Simulation summary

Compound; Symmetry; Functional; Computed band-gap energy [eV]
SrBa₂SiCl₂; Immm; DFT-LDA; 0.00